Calculated properties

Calculations on ZrCoAu in No. 63 with r2SCAN yield a TMF of 712 K and a paramagnetic Curie–Weiss temperature of 712 K.
Calculations on LiMnBO3 (lithium manganese borate) in No. 174 with r2SCAN+U (remark: without LO-TO splitting) yield a highest optical phonon frequency at Γ of 1341 cm-1.
Calculations on BaEu(OH)2Cl2 in No. 156 with r2SCAN yield a spontaneous magnetization of 0.51 T.
Calculations on NbV2C2 (11-20) in No. 166 (7.5 Å film) with PBEsol yield a magnetic moment of 0.1 μ_B/atom.
Calculations on CdZn5S4Se2 in No. 156 with MS0 (remark: doubtful: the cell isn't fully relaxed) yield an electron effective mass m* of 0.16 m_e.
Calculations on C16H10BrF3N2O in No. 2 with r2SCAN+rVV10 yield an electron effective mass at 2° from the b axis of 6.9 m_e and an electron effective mass at 12° from the a axis of 43 m_e.
Calculations on the (110) surface of Zr2Si in I4/mcm (ending in Zr over 2 Si) with r2SCAN yield a work function Φ of 3.0 eV.
With r2SCAN+rVV10, we obtain for Tl2AgU2Se6 in C2/m a Tl 6s electron count per atom (filled states) of 1.9, a normalized first moment of the occupied Tl 6s projected density of states about EF of -4.82 eV, a Tl 6p electron count per atom (filled states) of 0.9, an Ag 4d electron count per atom (filled states) of 9.9, a normalized first moment of the occupied Ag 4d projected density of states about EF of -3.62 eV and a U 6d electron count per atom (filled states) of 2.5.
Calculations on PdV7Ge4 in No. 164 (on the lattice of PdNi7Ge4) with HSE06 yield a density of electronic states g(E) within roughly 0.4 eV on either side of the Fermi level of 0.610 states/eV per atom.
With r2SCAN, we obtain for Ti3V in No. 63 a resistivity–mean free path product along the worst axis of 19.5 ×10⁻¹⁶ Ω m².
Calculations on Ni3Ag2PtCu9 in No. 8 with HISS yield a calculated E_gap of 0.0 eV.
Calculations on MgAg5 in No. 155 with r2SCAN yield an average Bader charge of Mg of 1.56 e and an average Bader charge of Ag of -0.31 e.
With r2SCAN-L, we obtain for LaCoAl6 in No. 123 an enthalpy of formation of -0.4 eV/atom.
With GAM, we obtain for a thin film exposing the (101) face of Sr3Co2O4Cl2 (about 8 Å thick) a magnetic moment of 0.5 μ_B/atom.
Calculations on Cs5PdAs2 in P63/mmc with r2SCAN+rVV10 yield a resistivity–mean free path product along the worst axis of 177 ×10⁻¹⁶ Ω m² and a current spin polarization of -99 %.
With r2SCAN+rVV10, we obtain for Ca2FeO3I in No. 129 a layer exfoliation energy of 17.1 meV Å⁻² and an exfoliation energy excluding the vdW contribution of 3.1 meV Å⁻².
With r2SCAN, we obtain for Pt5In3 in No. 65 a real dielectric function ε1(633 nm) of 0.76 and an imaginary part of the dielectric function at 633 nm of 26.
Calculations on Co2NiSi2 in No. 51 with r2SCAN yield a volume of 11 Å^3/atom.
Calculations on the inner-shell 3d electrons of Ba atoms in Ba3MgRuIrO9 in No. 164 (reference: barium, in space group 229) with r2SCAN yield a binding energy with respect to the top of the valence band of 779.05 eV, a ΔBE of -1.45 eV, an initial-state shift of -2.91 eV and a final-state contribution to the core-level shift of 1.46 eV.
Calculations on Hf6AlGa2N3 in C2/m with r2SCAN yield a volume of 15 Å^3/atom.
With r2SCAN, we obtain for CuMgInTe3 in No. 8 a formation energy of the most stable exchange antisite pair of 0.11 eV.
Calculations on BiFe(AsO4)2 in I-4m2 with r2SCAN+U yield an energy separation to the next valence band of the same spin of 0.93 eV.
With r2SCAN+rVV10 with HSE06 band edges, we obtain for interstitial O in CsAgO in I4/mmm (remark: further charges may be stable) a number of unpaired electrons per defect of charge 0 of 0.00, a number of unpaired electrons per defect of charge -1 of 1 and a number of unpaired electrons per defect of charge -2 of 0.00.
With PBEsol, we obtain for Ta4CoAl (110) in No. 124 (8.8 Å film) a work function Φ of 4.0 eV.